First-principles data

[HSE06+SOC] CuRhS2 [R-3m]: undoped conductivity over relaxation time (a, 900 K) = 0.00082 ×10¹⁸ per Ω m s, undoped conductivity over relaxation time (c, 900 K) = 0.0011 ×10¹⁸ per Ω m s
[r²SCAN+SOC] HfBe5 [P6/mmm] (remark: The undoped crystal's own electrons and holes change the coefficient by 10 μV/K or more up to 10²¹ per cm³ at 300 K, up to 10²¹ at 600 K and up to 10²¹ at 900 K, and the second set's often at heavier doping and lower temperature too. Those values hang on the overlap, and on giving electrons and holes the same relaxation time. HSE06 gives these bands no gap): undoped conductivity over relaxation time (300 K) = 290 ×10¹⁸ per Ω m s, undoped conductivity over relaxation time (600 K) = 290 ×10¹⁸ per Ω m s, undoped conductivity over relaxation time (900 K) = 300 ×10¹⁸ per Ω m s
[HSE06+SOC] AsP3 [Cm]: undoped conductivity over relaxation time (third, 300 K) = 8.2e-05 ×10¹⁸ per Ω m s, undoped conductivity over relaxation time (third, 600 K) = 0.051 ×10¹⁸ per Ω m s, undoped conductivity over relaxation time (third, 900 K) = 0.55 ×10¹⁸ per Ω m s
[r²SCAN+SOC] Zr2NiRuSb2 [I-42d] (remark: The undoped crystal's own electrons and holes change the coefficient by 10 μV/K or more up to 10¹⁸ per cm³ at 600 K and up to 10¹⁹ at 900 K, and the second set's often at heavier doping and lower temperature too. Those values, of which some even have their sign reversed, hang on the gap, and on giving electrons and holes the same relaxation time. HSE06 gives these bands a gap of 0.83 eV): undoped conductivity over relaxation time (300 K) = 8.1e-06 ×10¹⁸ per Ω m s, undoped conductivity over relaxation time (600 K) = 0.012 ×10¹⁸ per Ω m s, undoped conductivity over relaxation time (900 K) = 0.20 ×10¹⁸ per Ω m s